First-principles data

At the r²SCAN level, Sc4Rh2Au in R-3m shows a 3d-projected local density of states at the Fermi level per eV per scandium atom of 0.42, a 4d-projected local density of states at the Fermi level per eV per rhodium atom of 0.13 and a 5d-projected local density of states at the Fermi level per eV per gold atom of 0.037. At the MS-B86bl level, SrMg2InGe in I4mm shows a calculated bandgap of 0.0 eV. At the r²SCAN level, Zr2Rh3Ir3 in Pmmm shows a hyperbolic spectral bandwidth Δ(ħω) of 0.00 eV and an average interband ε₂ between 800 and 2500 nm of 40. At the r²SCAN level, FeAlN2 in I-42d shows a net magnetization of 0.0 μB/atom. According to r²SCAN, RbTlI2O6 in Pm (on the lattice of KRbI2O6) has a calculated bandgap of 2.9 eV. According to r²SCAN+rVV10, CsCuPo in C2/m has a Cu–Cu nearest-neighbor distance of 2.52 Å, a NN Cu–Po separation of 2.68 Å and a NN Cs–Cu separation of 3.38 Å. According to HSE06+BSE, TlYbSe2 in P63/mmc has an index of refraction at 589 nm (excitons included) of 3.288. At the r²SCAN level, BaAu4Sn in C2/m shows a 5d-projected local density of states at the Fermi level per eV per barium atom of 0.48, a 5d-projected local density of states at the Fermi level per eV per gold atom of 0.079, a 5s-projected local density of states at the Fermi level per eV per tin atom of 0.045 and a 5p-projected local density of states at the Fermi level per eV per tin atom of 0.72. According to HISS, ordered Sn0.25Ge0.125Si0.625 in P-42m has a c13 of 53.83 GPa, a c33 of 143.5 GPa, a c44 of 69.12 GPa, a Hill-averaged Poisson ratio of 0.218, an empirical-model Hv of 8.698 GPa and a longitudinal wave velocity of the polycrystalline aggregate of 6.322 km s⁻¹. At the r²SCAN level, Ga2GeSe in I-42d (remark: doubtful) shows a static εr of 16. At the r²SCAN+rVV10 level, the (001) surface of RuCd3In8Sn4As16 in I-4m2 shows a specific surface energy of 0.9 J/m². According to SevenNet-l3i5 (machine-learned potential), Tl2HfCl2Br4 in C2/m has an atomic volume of 34 Å3/atom. At the GGA-PBEsol level, Mn2Cr3GaS8 in R-3m (remark: not the ground state) shows a net magnetization of 1.3 μB/atom. According to r²SCAN, Ti2RhSi2 in C2/m has an electric field gradient Vzz at Rh of 2.72 ×10²¹ V/m² and an electric field gradient asymmetry η at the rhodium nucleus of 0.83. At the r²SCAN level, Ca3Au2In3 in P-62m shows an electric field gradient Vzz at Ca of 1.34 ×10²¹ V/m², an electric field gradient asymmetry η at the calcium nucleus of 0.21, a Ca quadrupolar coupling constant CQ (absolute value) of 1.32 MHz, a highest Ca NQR frequency of 0.282 MHz, an electric field gradient Vzz at In of -9.49 ×10²¹ V/m² and an electric field gradient asymmetry η at the indium nucleus of 0.91. According to r²SCAN with HSE06 band edges, N on O's site in YOF in Pnma has a PL FWHM (300 K, electron capture, initial charge 0) of 0.71 eV. At the r²SCAN level, Y8CuAg2 in C2/m shows an electric field gradient Vzz at Cu of 1.18 ×10²¹ V/m², an electric field gradient asymmetry η at the copper nucleus of 0.07, a Cu quadrupolar coupling constant CQ (absolute value) of 6.28 MHz, a highest Cu NQR frequency of 3.14 MHz, an electric field gradient Vzz at Ag of -9.90 ×10²¹ V/m² and an electric field gradient asymmetry η at the silver nucleus of 0.60. According to r²SCAN, harmonic, NdRu2B2 in Fddd has a lowest zone-centre optical mode frequency calculated with r2SCAN (negative if imaginary) of 70 cm-1, a maximum Γ-point phonon frequency ω_max (r²SCAN, no non-analytic term correction) of 751 cm-1, a lowest cell-doubling phonon frequency (r2SCAN, negative if imaginary) of 61 cm-1, a frequency of the most unstable phonon mode from r2SCAN (negative, or 0 if all modes are stable) of 0 cm-1, a highest phonon frequency calculated with r2SCAN of 751 cm-1 and a r²SCAN mean phonon frequency of 300 cm-1. At the r²SCAN level, Y3CoAl3Sn2 in P-62m shows a shear modulus of 59.9 GPa, a Young's modulus of 144 GPa, a Poisson coefficient of 0.20, a ρ of 5.55 g/cm³, an incompressibility K of 78.6 GPa and a universal elastic anisotropy index of 0.43. At the r²SCAN shifted to the HSE06 gap level, SrMgRu2O8 in P-3m1 shows a calculated absorption onset relative to the band gap of 0.12 eV, an energy at which direct absorption first reaches 10 per micrometre of 2.76 eV, an α_dir(589 nm) of 0.00 per μm and a η_max of an ideal 0.5 μm thick solar cell (direct transitions only) of 11.1 %. According to r²SCAN+rVV10, SnTeO4 in C2 has an atomic volume of 13 Å3/atom. At the B3PW91 level, P substituting for N (site 3 of 6) in ScAlN2 in Pm (1 in 12) shows a calculated widest DOS gap near the Fermi level EF of 1.611 eV and a calculated E_LUMO − E_HOMO of 1.611 eV. At the r²SCAN level, Co2AgZn9 in P4/mmm shows a Co 3d electron count per atom (filled states) of 8.1, a band center ε_3d − EF of occupied Co states of -2.00 eV, an Ag 4d electron count per atom (filled states) of 9.8, a band center ε_4d − EF of occupied Ag states of -5.78 eV, a Zn 3d electron count per atom (filled states) of 10 and a band center ε_3d − EF of occupied Zn states of -7.91 eV. At the r²SCAN+rVV10 level, C2H4N8O2Rb2 in P21/c shows an electron effective mass mn* (density of states) of 5.9 m_0, a 300 K effective density of conduction-band states NC of 3.6e+20 per cm³, an energy of the next conduction band above the lowest one of 0.00 eV, an effective mass of holes of 5.1 m_0, an effective hole mass for density of states calculations of 10 m_0 and an effective density of states in the valence band at 300 K of 8.1e+20 per cm³.